Computed values

Eu3ZnNb2O9 (space group No. 164) was studied in r²SCAN, where its hole effective mass mh* in the (001) plane equals 42 m₀. C10H19NO6 (space group No. 1) was studied in r2SCAN+rVV10, where its m*h (9° off [1−1−1]) equals 2.0 m₀, its m*h (21° off [101]) equals 4.3 m₀ and its hole effective mass mh* at 21° from the b* axis equals 15 m₀. Rb2KInSb2 (space group No. 72) was studied in r2SCAN+rVV10, where its hole effective mass along the a axis equals 0.94 m₀, its c-axis hole mass mh,c equals 2.8 m₀ and its effective mass of holes in the b direction equals 7.6 m₀. Within r2SCAN+rVV10, TlTbTe2 (space group R-3m) is found to have a hole effective mass mh* in the (001) plane of 0.26 m₀ and a c-axis hole mass mh,c of 0.16 m₀.